First-principles data

Within DFT (r2SCAN), BaPb6Sn2 (P4/mmm) is found to have a unit cell volume of 299.2 Å³ and a number of formula units Z of 1.
Within DFT (r2SCAN), InAgC₄N₄ (No. 215) is found to have a unit-cell volume of 262.5 Å³ and a number of atoms in the cell of 10.
Within PET-OMAD-S (machine-learned potential), GeSiO4 (Cmmm) is found to have a unit cell volume (12 atoms) of 103.4 Å³.
TiPSe (No. 71) was studied in PET-OMat-S (machine-learned potential), where its conventional cell volume (12 atoms) equals 201.9 Å³.
AlSe (No. 194) was studied in rev-vdW-DF2, where its cell volume V equals 200.3 Å³ and its number of formula units Z equals 4.
Within hybrid DFT (HSE06), Be₃Ag₄Li₂Ge₃S₁₂ (No. 7) is found to have a unit-cell volume (48 atoms) of 937.4 Å³ and a volume per atom of 19.53 Å³.
Within DFT (r2SCAN), NiZrB₄ (No. 65) is found to have a unit cell volume (24 atoms) of 212.6 Å³ and a volume per atom of 8.860 Å³.
AlGe₈Sb (No. 31) was studied in r2SCAN+rVV10, where its conventional cell volume (Z = 2) equals 477.6 Å³.
Within DFT-PBEsol, Sn (Pm-3m) is found to have a volume of the unit cell (1 atom) of 27.91 Å³.
Within DFT (r2SCAN), Mo₃Ag₂Te₃O₁₆ (No. 5) is found to have a cell volume (48 atoms) of 685.0 Å³.
Y2Zr2N3 (C2/m) was studied in DFT (r2SCAN), where its conventional cell volume (Z = 2) equals 216.7 Å³.
PtAsS (No. 198) was studied in DFT (r2SCAN), where its unit cell volume equals 214.6 Å³ and its number of atoms in the cell equals 12.
Within DFT-PBEsol, Ce₂N₂Cl₅ (No. 65) is found to have a unit cell volume (Z = 2) of 467.8 Å³.
Within DFT (r2SCAN), K2Zn6O7 (P42/mnm) is found to have a volume of the unit cell (30 atoms) of 391.3 Å³ and a volume per atom of 13.04 Å³.
Within DFT-PBEsol, Ca3P2O8 (Cmce) is found to have a volume of the conventional unit cell (52 atoms) of 655.1 Å³ and a volume per atom of 12.60 Å³.
tetragonal Fe₂B was studied in SevenNet-l3i5 (machine-learned potential), where its cell volume (Z = 4) equals 108.3 Å³.